Calculated properties

Formula & Symmetry & Case & Method & Result \\
\hline
K₂TiN₂ & P3̄m1 & +2.4% biaxial strain in the (0001) plane & HSE06 & calculated E_g 0.0 eV \\
VMn₃Ga₂C₂ & P3m1 & - & r2SCAN & B_0 162 GPa \\